When Ag₃Nb₂Ru (P6₃/mmc, No. 194) is calculated with PET-OMat-S (machine-learned potential), the cell volume (12 atoms) is 209.5 Å³.

We ran HSEsol on fluorite-type PtSn₂ and found that its cell volume is 263.4 Å³ and its number of atoms in the cell is 12.

We ran r2SCAN meta-GGA on Nb₃Ru₄Zn (P4/mmm, No. 123) and found that its cell volume (8 atoms) is 121.0 Å³ and its volume per atom is 15.13 Å³.

When CdHgSSe₂Zn (P1, No. 1) is calculated with HSE06 hybrid DFT, the cell volume is 155.2 Å³ and the number of atoms in the cell is 6.

When NiTiCl6 (R-3) is calculated with r²SCAN+U, the cell volume (hexagonal axes, Z = 3) is 515.0 Å³.

We ran MACE-MPA-0 (machine-learned potential) on HfO₆Sr₂Ti (P4/mmm, No. 123) and found that its cell volume is 132.8 Å³ and its number of formula units Z is 1.

We ran DFT-LDA on TiTaNbN3 (C2) and found that its cell volume is 119.8 Å³ and its number of formula units Z is 2.

When TlBrF4 (P21/c) is calculated with r²SCAN+rVV10, the cell volume is 207.6 Å³ and the number of formula units Z is 2.

When BrF₅Sc₂ (P4/mmm, No. 123) is calculated with r2SCAN meta-GGA, the cell volume (Z = 1) is 151.0 Å³.

When CIrLaSi (P4/nmm, No. 129) is calculated with r2SCAN meta-GGA, the cell volume (Z = 2) is 138.6 Å³ and the volume per atom is 17.33 Å³.

When HTeZn (P3m1, No. 156) is calculated with r2SCAN meta-GGA, the cell volume (Z = 2) is 119.8 Å³ and the volume per atom is 19.97 Å³.

We ran DFT-LDA on AgAl₂Pd (Fm3̄m, No. 225) and found that its cell volume is 232.2 Å³ and its number of formula units Z is 4.

When L11 PdPt (R-3m) is calculated with r²SCAN+D3(BJ)-ATM, the cell volume (hexagonal axes, 6 atoms) is 89.70 Å³.

We ran DFT (PBEsol) on O₇Pb₃Sn₂ (I4/mmm, No. 139) and found that its cell volume is 346.2 Å³ and its number of atoms in the cell is 24.

We ran r2SCAN meta-GGA on AlCu₁₁La (C2/m, No. 12) and found that its cell volume (Z = 2) is 354.1 Å³ and its volume per atom is 13.62 Å³.

When Mg3CdTe4 (P-43m) is calculated with AM05, the cell volume is 272.0 Å³ and the number of formula units Z is 1.

When Ru₅YZr₄ (R3̄m, No. 166) is calculated with r2SCAN meta-GGA, the cell volume (hexagonal axes, Z = 3) is 532.8 Å³.

We ran DFT (PBEsol) on AgAu₂Ga₂Lu (P3̄m1, No. 164) and found that its cell volume (6 atoms) is 107.5 Å³.

We ran PET-OMat-S (machine-learned potential) on GeNi₂Pt₂Si₃ (Pm, No. 6) and found that its cell volume is 112.5 Å³, its number of formula units Z is 1 and its volume per atom is 14.06 Å³.

We ran AM05 on SnGe2 (P-3m1) and found that its cell volume (6 atoms) is 162.3 Å³.

We ran r2SCAN meta-GGA on C₂PTi₄ (Cmcm, No. 63) and found that its cell volume is 347.2 Å³ and its number of atoms in the cell is 28.

When B2 YZn (Pm3̄m, No. 221) is calculated with r2SCAN meta-GGA, the cell volume is 45.32 Å³ and the number of atoms in the cell is 2.

We ran DFT-LDA on FeSi-type ruthenium monosilicide (P2₁3, No. 198) and found that its cell volume (Z = 4) is 102.2 Å³.

We ran PET-OMat-S (machine-learned potential) on Ag₄S₆SeTe (P1, No. 1) and found that its cell volume is 288.9 Å³ and its number of formula units Z is 1.

We ran HSE06 hybrid DFT on Ba₂GaNi₃ (Pmm2, No. 25) and found that its cell volume is 140.7 Å³ and its number of atoms in the cell is 6.

We ran r2SCAN meta-GGA on Cu14AuAl (Amm2) and found that its cell volume is 385.6 Å³ and its number of formula units Z is 2.

When Hg₃MgTe₄ (Amm2, No. 38) is calculated with PET-OMat-S (machine-learned potential), the cell volume is 581.2 Å³, the number of formula units Z is 2 and the volume per atom is 36.33 Å³.

We ran DFT (PBEsol) on AsS₂Se₃Zr₄ (C2/m, No. 12) and found that its cell volume is 440.6 Å³ and its number of atoms in the cell is 20.

When GdPd (Cmcm) is calculated with r2SCAN meta-GGA, the cell volume is 182.9 Å³ and the number of atoms in the cell is 8.

When Au₃Pd₂Sn₈ (P2/m, No. 10) is calculated with r2SCAN meta-GGA, the cell volume is 308.5 Å³, the number of formula units Z is 1 and the volume per atom is 23.73 Å³.

When GaHRbSb (P3m1, No. 156) is calculated with r2SCAN meta-GGA, the cell volume (Z = 1) is 105.7 Å³.

When GeHg₂P₄Pb (I4̄, No. 82) is calculated with r2SCAN meta-GGA, the cell volume is 394.4 Å³ and the number of formula units Z is 2.